- Zr₂NbIn (No. 123): DFT (PBEsol) volume of the unit cell (4 atoms) 82.26 Å³
- Cs₃C₂Br (No. 8): DFT (r2SCAN) volume of the unit cell 564.0 Å³, number of formula units Z 2, volume per atom 47.00 Å³
- NaSn₂SbBr₈ (No. 10): r2SCAN+rVV10 volume of the conventional unit cell 397.2 Å³, number of formula units Z 1
- AgSi2P3 (Imm2): DFT (r2SCAN) conventional cell volume 232.6 Å³, number of formula units Z 2
- In₅As₃SO₂ (No. 25): r2SCAN+rVV10 volume of the unit cell (Z = 1) 283.4 Å³
- SrSnZr₂O₆ (No. 123): DFT (PBEsol) unit cell volume (10 atoms) 140.1 Å³, volume per atom 14.01 Å³
- PdAgCuIn (No. 156): optB86b-vdW unit cell volume 66.52 Å³, number of atoms in the cell 4
- AlAsTe₃ (No. 12): HSEsol cell volume V (20 atoms) 551.2 Å³